{"compound": "Nb2Ag", "space_group": "#69", "method": "DFT (r2SCAN)", "unit cell volume [Å³]": 211.6, "number of formula units Z": 4}
{"compound": "CaCu2O3", "space_group": "#65", "method": "r2SCAN-L", "cell volume (Z = 2) [Å³]": 143.3, "volume per atom [Å³]": 11.94}
{"compound": "Ti8AgAuGa6", "space_group": "#139", "method": "DFT (r2SCAN)", "unit cell volume (Z = 2) [Å³]": 504.0}
{"compound": "HfZrTi2As2", "space_group": "I4mm", "method": "DFT (r2SCAN)", "conventional cell volume [Å³]": 209.6, "number of atoms in the cell": 12}
{"compound": "Pt2InSb", "space_group": "#51", "method": "DFT (r2SCAN)", "unit-cell volume (Z = 2) [Å³]": 163.3}
{"compound": "CsIrO2", "space_group": "#164", "method": "r2SCAN+D3(BJ)-ATM", "cell volume V [Å³]": 61.77, "number of atoms in the cell": 4, "volume per atom [Å³]": 15.44}
{"compound": "hexagonal ReB2", "space_group": "#194", "method": "revPBE", "volume of the unit cell (6 atoms) [Å³]": 55.50}
{"compound": "V2Se3", "space_group": "P-1", "method": "DFT (r2SCAN)", "volume of the unit cell [Å³]": 405.0, "number of atoms in the cell": 20}
{"compound": "SrPdAg", "space_group": "#74", "method": "DFT-PBEsol", "volume of the unit cell (Z = 4) [Å³]": 251.8, "volume per atom [Å³]": 20.99}
{"compound": "K2HgTe", "space_group": "#225", "method": "r2SCAN+rVV10", "volume of the unit cell (Z = 4) [Å³]": 551.0}
{"compound": "MgTi2C", "space_group": "#194", "method": "DFT-PBEsol", "conventional cell volume (8 atoms) [Å³]": 121.2}
{"compound": "orthorhombic Ca2Si", "method": "r2SCAN+rVV10", "volume of the unit cell (Z = 4) [Å³]": 326.3, "volume per atom [Å³]": 27.19}